Calculated properties

Crystal; System; Theory; Lowest total energy found for defects 3.53 Å apart minus that of the nearest pair in the 0 charge state [eV]; Lowest total energy found for defects 3.65 Å apart minus that of the nearest pair in the 0 charge state [eV]; Lowest total energy found for defects 4.4 Å apart minus that of the nearest pair in the 0 charge state [eV]
β-gallium oxide; complex formed by an In substitutional on Ga and a S substitutional on O (In_Ga–S_O); DFT (r2SCAN); -0.20; -0.26; 0.00